Simulation summary

* trigonal Cu2 Li1 Zn3 in P$\bar{3}$m1, No. 164: r2SCAN total magnetic moment per formula unit 0.00 μB
* tetragonal In1 O1 in I4/mmm, No. 139: r2SCAN+U total magnetic moment per formula unit 0.00 μB
* orthorhombic Ag2 Al6 Co2 Cu1 Ni1 in Pmm2, No. 25: PBEsol (remark: another spin order may be lower) total magnetic moment per formula unit 0.76 μB
* tetragonal Am2 Be1 O7 Si2 in P$\bar{4}$2$_{1}$m, No. 113: r2SCAN total magnetic moment per formula unit 14.00 μB
* PuCu2 in Imma: r2SCAN total magnetic moment per formula unit 0.00 μB
* tetragonal Co3 Cu3 Sb2 in P$\bar{4}$m2, No. 115: r2SCAN (remark: another spin order may be lower) total magnetic moment per formula unit 4.34 μB
* trigonal Al1 F6 Ni1 Tl1 in P312, No. 149: DD-RSH-CAM total magnetic moment per formula unit 2.00 μB
* LiLuSn in F-43m: r2SCAN total magnetic moment per formula unit 0.00 μB
* triclinic Ca2 O9 Pb1 Si3 in P$\bar{1}$, No. 2: r2SCAN total magnetic moment per formula unit 0.00 μB
* monoclinic C$_{6}$H$_{10}$Cu$_{2}$N$_{20}$ in P2$_{1}$/c, No. 14: r2SCAN+rVV10 total magnetic moment per formula unit 0.00 μB
* trigonal Fe1 Mo2 O8 Tl1 in P$\bar{3}$m1, No. 164: r2SCAN (remark: other calculations of this phase find no net moment) total magnetic moment per formula unit 4.99 μB
* triclinic Se3 V2 in P1, No. 1: r2SCAN total magnetic moment per formula unit 4.0 μB
* trigonal Ge1 Mg2 S3 in P$\bar{3}$m1, No. 164: HSE06+D3 total magnetic moment per formula unit 0.00 μB
* orthorhombic Cl2 Hg1 in Pnma, No. 62: r2SCAN+rVV10 total magnetic moment per formula unit 0.00 μB
* Mn5FeO8 in Cm: r2SCAN (remark: another spin order may be lower) total magnetic moment per formula unit 0.99 μB
* CaFe2O4 in Cmcm: r2SCAN+U total magnetic moment per formula unit 0.00 μB
* Eu(NH2)2 in I41/amd: r2SCAN total magnetic moment per formula unit 6.96 μB
* CoTeO in P4/nmm: LDA+U (remark: another spin order may be lower) total magnetic moment per formula unit 2.92 μB
* tetragonal Co2 Ge2 Np1 in I4/mmm, No. 139: r2SCAN (remark: doubtful: the cell isn't fully relaxed; other calculations of this phase find no net moment) total magnetic moment per formula unit 4.56 μB
* hexagonal C3 Fe7 in P6$_{3}$mc, No. 186: r2SCAN total magnetic moment per formula unit 14.89 μB
* cubic Al1 La2 O6 Sc1 in Fm$\bar{3}$m, No. 225: PBE total magnetic moment per formula unit 0.00 μB
* cubic Cu1 Ru1 V1 Zn1 in F$\bar{4}$3m, No. 216: PBEsol (remark: another spin order may be lower) total magnetic moment per formula unit 0.51 μB
* hexagonal Pa1 Se6 U2 in P$\bar{6}$2m, No. 189: HSE06 total magnetic moment per formula unit 5.00 μB
* Pb2BeO3 in P321: HSE06+D3 total magnetic moment per formula unit 0.00 μB